Computed values

CdBa$_2$Cl$_6$ (space group P$\bar{6}$2m) | r²SCAN, of the electrons alone, at long wavelengths | birefringence: 0.019 | RI: 1.880
NaZnAs (space group P4/nmm) | PET-MAD-S 1.6+D3(BJ) (machine-learned potential) | average volume per atom: 19 Å³ per atom
CsInSnCl6 (space group P21) | HSEsol | formation energy per atom: -1.4 eV per atom
Os$_2$PbO$_6$ (space group Amm2) | DFT (r2SCAN) | maximum local magnetic moment: 0.89 μ_B | saturation magnetic polarisation J$_s$: 0.00 T | energy gain of the FM state over the most stable alternative spin configuration: -137.3 meV per magnetic atom
Ir$_2$OsCo (space group P$\bar{3}$m1) | DFT-PBEsol | formation energy per atom: 0.1 eV per atom
NbTiB (space group P3m1) | DFT (r2SCAN) | softest optical mode frequency at q = 0 (negative if unstable): 223.8 cm⁻¹ | ρ$_{ab}$ (phonon-limited, 300 K): 28.21 micro-ohm cm | phonon contribution to the c-axis resistivity at 300 K: 94.02 micro-ohm cm | dimensionless electron–phonon coupling λ$_{el}$-ph: 0.378 | electron mean free path at 300 K: 3.900 nm
Al$_3$Pt$_2$ (space group P$\bar{3}$m1), -0.5% [0001] uniaxial strain | DFT-PBEsol | density of states N(E) averaged over approximately E$_F$ ± 0.2 eV: 0.174 states/eV per atom | intraband plasma frequency ω$_p$ (isotropic average): 5.436 eV | ab-plane unscreened plasma frequency: 5.917 eV | unscreened plasma frequency along c: 4.316 eV | ⟨ρλ⟩ (orientational average): 17.07 10⁻¹⁶ Ω m² | ρ$_{0λ}$ within the basal plane: 14.39 10⁻¹⁶ Ω m²
Mn$_2$Ba$_5$Te$_2$F$_{10}$ (space group R$\bar{3}$m) | r²SCAN with spin-orbit coupling in second variation | r2SCAN orbital moment on the atom with the largest magnetic moment: 0.033 μ_B